Simulation summary

C3H9ClSi in P2_1/m, No. 11 by HSE06+D3 → conventional cell volume (Z = 2) 313.2 Å³